1. MnGaGe (P4/nmm), ε_biax = -3.6% in the (100) plane, all other strains zero: PET-OMat-S (machine-learned potential) strain energy per atom 34.03 meV per atom, average in-plane stress (tensile positive) -10.76 GPa
2. CaMg₂MnSe₄ (I4/mmm), absolute temperature 300 K: r2SCAN meta-GGA κL along a in a single 100 nm grain 1.9 W/m-K, grain-interior phonon thermal conductivity parallel to b at 100 nm grain size 1.9 W/m-K, lattice thermal conductivity along the c axis within a single 100 nm grain 1.7 W/m-K
3. ζ-Fe2N-structured V₂C (110)/Sr (001) interface: r2SCAN+rVV10 work of separation W_sep 2.00 J m⁻², work of adhesion (limited to the metal's work of cohesion) 0.837 J m⁻², equilibrium contact angle 0 °, separation between the metal and substrate slabs 1.93 Å
4. MgGeN₂ (magnesium germanium nitride) (Cm), V(N), 2a position, fractional coordinates 0.44, 0, 0.8, equilibrated with the crystal's decomposition phases: r2SCAN with HSE06 band edges (remark: further charges may be stable) defect formation energy with EF halfway between the VBM and CBM 1.17 eV
5. Bi₂MgS₄ (C2/m), conduction-band electrons: HSE06+SOC (S²σ/τ)_max at T = 300 K 9.8 ×10¹⁰ W/(m K² s), (S²σ/τ)_max at T = 600 K 14 ×10¹⁰ W/(m K² s), (S²σ/τ)_max at T = 900 K 17 ×10¹⁰ W/(m K² s)
6. Sb₂Se₃ (antimony selenide) (P2₁/m): r2SCAN+rVV10 formation energy -0.27 eV atom⁻¹; vs measured: Sb2Se3 (orthorhombic, Pnma): formation enthalpy -127.6 kJ/mol (298 K)
7. CoNi₂Cu₂ (R3̄m): DFT (PBEsol) (remark: the magnetic order is undecided) maximum local magnetic moment 1.71 μ_B, magnetisation μ0M 0.00 T, abs((N_↑ − N_↓)/(N_↑ + N_↓)) at EF 0.00 %, energy change from FM to the most stable non-FM ordering -2 meV per magnetic atom
8. amorphous Si₀.₄₉Y₀.₄₂Al₀.₀₉O₁.₅N₀.₁₇: HSE06 hybrid DFT (remark: a learned potential made the glass) calculated energy gap including band tails 4.980 eV
9. double perovskite Ba₂MgTeO₆: r2SCAN meta-GGA distance between the nearest tellurium and oxygen atoms 1.94 Å, distance between the nearest magnesium and oxygen atoms 2.13 Å, distance between the nearest barium and oxygen atoms 2.88 Å
10. HfZrTiZn (P4mm): r2SCAN meta-GGA absorption cross section per unit volume of a small sphere in water from 400 to 700 nm 16 μm²/μm³, absorption cross section per unit volume of a small sphere in water from 700 to 1350 nm 3.9 μm²/μm³
11. BaNi₂Ga₃ (Cmcm): r2SCAN meta-GGA absorptive part ε2 of the interband dielectric function averaged from 800 to 2500 nm 37
12. Ba₃Sr₂Mg₃ (Immm): r2SCAN meta-GGA formation energy -0.03 eV atom⁻¹
13. SrLaAlO₄ (strontium lanthanum aluminate) (I4mm): r2SCAN meta-GGA average volume per atom 12.7 Å³/atom
14. CsKSe₆At₂ (R3): AK13 (remark: doubtful) harmonic mean of the directional hole effective masses 5.201 m0
15. Mg₂SiO₄ (magnesium orthosilicate) (P3̄m1), absolute temperature 300 K: r2SCAN meta-GGA 50% thermal conductivity accumulation frequency 128 cm^-1, 90% thermal conductivity accumulation frequency 303 cm^-1
16. Nb2RhS6 (C2/m): r2SCAN+rVV10 mean atoms-in-molecules (AIM) basin volume for Rh 16.8 Å³, mean atoms-in-molecules (AIM) basin volume for Nb 11.6 Å³, mean atoms-in-molecules (AIM) basin volume for S 22.1 Å³